{"formula": "orthorhombic ordered Mg0.25Zn0.75O", "sg": "Pmn21", "case": "holes", "xc": "r2SCAN+SOC", "highest power factor over relaxation time (300 K) [×10¹⁰ W/(m K² s)]": 16, "highest power factor over relaxation time (600 K) [×10¹⁰ W/(m K² s)]": 37, "highest power factor over relaxation time (900 K) [×10¹⁰ W/(m K² s)]": 50}
{"formula": "MgO(100)/hexagonal CdS(10-10) heterojunction", "xc": "r2SCAN+rVV10 with HSE06 band edges", "valence offset (film less substrate) [eV]": -0.647, "conduction offset (film less substrate) [eV]": 3.85}
{"formula": "trigonal CoAgK2Cl6", "sg": "P-3m1", "xc": "DFT (r2SCAN)", "lowest optical phonon at the zone centre (negative if imaginary) [cm⁻¹]": 26.94}
{"formula": "orthorhombic Ta2RuO7F", "sg": "Cmmm", "xc": "DFT (r2SCAN)", "volume [Å³ per atom]": 11.7}
{"formula": "Ce2ONTe", "sg": "I-4m2", "xc": "DFT (r2SCAN)", "nearest neighbours (Ce–N) [Å]": 2.31, "nearest neighbours (Ce–O) [Å]": 2.31, "nearest neighbours (Ce–Te) [Å]": 3.52}
{"formula": "C15 Al2Ho", "xc": "DFT (r2SCAN)", "plasma energy [eV]": 3.8, "root mean square Fermi speed [×10⁶ m/s]": 0.41, "states of both spins at Fermi level [per eV per atom]": 0.65, "electron phonon coupling lambda": 0.43, "transport electron phonon coupling": 0.44, "phonon energy below which half of the transport coupling lies [meV]": 22}
{"formula": "tetragonal Al5Rh2Zr", "sg": "I4/mmm", "xc": "DFT (r2SCAN)", "reflectance (450 nm) [%]": 51, "reflectance (550 nm) [%]": 48, "reflectance (633 nm) [%]": 53, "reflectance (650 nm) [%]": 53}
{"formula": "Mg3ZnO4", "sg": "Cm", "case": "Mg 2p core level, reference: magnesium, in space group 194", "xc": "DFT (r2SCAN)", "binding energy from the valence band top [eV]": 47.59, "binding energy shift [eV]": -1.91, "initial state part of the shift [eV]": -4.27, "screening part of the shift [eV]": 2.36}